Computed values

Crystal  Space group  Theory  E$_{ST}$(h⁺) [eV]  Self-trapped hole level depth [eV]
K$_{3}$InS$_{3}$  C2/m, No. 12  DFT (r2SCAN)  0.51  1.45
NaAgGeF$_{6}$  P321, No. 150  DFT (r2SCAN)  1.45  3.04
ThB$_{2}$O$_{5}$  P2$_{1}$/c, No. 14  DFT (r2SCAN)  0.60  2.04